DFT results

formula, symmetry, theory, result
Ba3Fe2O6, "I4/mmm, #139", PET-OMat-S (machine-learned potential), volume of the conventional unit cell 358.5 Å³; number of formula units Z 2
ZnGeO2, "Cm, #8", rev-vdW-DF2, cell volume (Z = 4) 213.5 Å³
SrCrAcO4, "I4mm, #107", r2SCAN+U, volume of the unit cell 194.0 Å³; number of atoms in the cell 14
reidite (zirconium orthosilicate), "I4_1/a, #88", DFT-PBEsol, conventional cell volume (24 atoms) 235.0 Å³; volume per atom 9.791 Å³
hexagonal WO3, P6/mmm, DFT-r2SCAN, unit cell volume 179.2 Å³; number of atoms in the cell 12
MgSc2Fe, "P4/mmm, #123", DFT (LDA), unit cell volume (Z = 1) 72.27 Å³; volume per atom 18.07 Å³
SnTiO3, Amm2, DFT-PBE, cell volume V 132.5 Å³; number of atoms in the cell 10
orthorhombic SrCuO2, -, DFT-r2SCAN, cell volume 228.0 Å³; number of atoms in the cell 16